Simulation summary

Q: What does HSE06 give for MnBrCl (C2/m)?
A: The calculated least direct gap is 4.50 eV.

Q: What does r2SCAN+rVV10 give for Y2ScZrSb4 (P2/m)?
A: The reflectance (450 nm) is 40 %, the reflectance (550 nm) is 44 %, the reflectance (633 nm) is 42 % and the reflectance (650 nm) is 42 %.

Q: What does r²SCAN give for Mo₈WNb₂ (C2/m)?
A: The states at the Fermi level per eV per atom of its element (Nb 4d) is 0.39, the states at the Fermi level per eV per atom of its element (W 5d) is 0.32 and the states at the Fermi level per eV per atom of its element (Mo 4d) is 0.42.

Task: estimate the r²SCAN result for SnNa₅P₃ (P2₁/c).
Answer: elastic constant (C46) 0.1 GPa

Q: What does r²SCAN give for Sc₂O₅Se (P2₁/c)?
A: The mean on site force constant (Sc) is 258 N/m, the mean on site force constant (Se) is 554 N/m and the mean on site force constant (O) is 221 N/m.

Q: What does r2SCAN+rVV10 give for Nb₂Br₈Cl (P1̄)?
A: The energy above hull is 73 meV/atom, the cohesive energy is 3.45 eV/atom and the density is 3.96 g/cm³.

Q: What does PBEsol give for Tl₂MgSe₄ (P4̄2m) (remark: without LO-TO splitting)?
A: The top optical phonon is 291 cm⁻¹.

Q: What does r2SCAN with HSE06 band edges give for Br on Se's site in CuBSe2 (Pna21) (site 4a at 0.06 0.6 0.66, in the growth that favours it most)?
A: The formation energy with Fermi level in mid gap is 2.64 eV.

Q: What does r2SCAN+rVV10 give for C₁₄H₁₂MnN₂O₆ (P2₁/c)?
A: The log moment slope with log volume is 0.00 and the hydrostatic bulk modulus is 11.5 GPa.

Q: What does r²SCAN give for ordered TiTa₀.₅Nb₀.₅ (Cmcm)?
A: The elastic constant (C44) is 30.4 GPa, the elastic constant (C55) is 58.5 GPa and the elastic constant (C66) is 17.3 GPa.

Task: estimate the r²SCAN result for silver(I) phosphate (P4̄3m).
Answer: median energy of the optical transitions 7.964 eV

Q: What does r²SCAN give for GaPdRuZr (I4̄m2)?
A: The unscreened plasma energy of free electrons is 4.65 eV, the least unscreened plasma energy over polarisations is 1.72 eV, the lowest plasmon is 14.39 eV, the sunlight absorbed by an opaque piece is 44 %, the daylight through a 10 nm film is 20 % and the width of hyperbolic range is 0.29 eV.